DFT results

[DFT-r2SCAN] Co1 Ni1 Ta4 (space group No. 124): calculated band gap with SOC = 0.00 eV
[DFT-r2SCAN] Au2 Ba8 Rh1 Sn1 (space group No. 10): calculated band gap with SOC = 0.00 eV
[DFT-HSE06] Au4 Ba3 Sb4 (space group No. 12): calculated band gap with SOC = 0.00 eV
[DFT-r2SCAN] Ag2 Ir1 La3 (space group No. 65): calculated band gap with SOC = 0.00 eV
[DFT-r2SCAN] Fe1 Pt3 Rh1 (space group No. 63): calculated band gap with SOC = 0.00 eV
[DFT-HSE06] In2 Pd8 S1 (space group No. 71): calculated band gap with SOC = 0.00 eV
[DFT-r2SCAN] Hf4SnS8 (space group R-3m): calculated band gap with SOC = 0.00 eV
[DFT-r2SCAN] Hf2 Mn1 Zr1 (space group No. 123): calculated band gap with SOC = 0.00 eV
[DFT-HSE06] Ag5 Hg2 In5 O48 S12 (space group No. 10): calculated band gap with SOC = 2.68 eV, mass per unit volume = 4.24 g/cm3, decomposition energy (negative if stable) = 12 meV atom⁻¹
[DFT-HSE06] AlP0.369As0.631 (space group F-43m), random alloy: calculated band gap with SOC = 2.04 eV, calculated minimum of Ec(k) − Ev(k) over the k-points evaluated = 3.30 eV, calculated band gap bowing parameter = 0.21 eV
[DFT-HSE06] HgGeSe (space group C2/m): calculated band gap with SOC = 0.00 eV
[DFT-HSE06] inverse perovskite Ba3PbO (space group No. 221): calculated band gap with SOC = 0.00 eV
[DFT-HSE06] AgGa(Te0.9S0.1)2 (space group No. 122), random-alloy phase: calculated band gap with SOC = 1.10 eV, calculated band gap bowing parameter = 1.16 eV, Eg bowing b including spin-orbit effects = 1.08 eV
[DFT-r2SCAN] ordered Ta0.75Nb0.25 (space group No. 225): calculated band gap with SOC = 0.00 eV
[DFT-r2SCAN] Cu1 La1 Rh1 Sn2 (space group No. 129): calculated band gap with SOC = 0.00 eV
[DFT-r2SCAN] Er1 Ir1 Si1 (space group No. 62) (remark: 4f levels left out): calculated band gap with SOC = 0.00 eV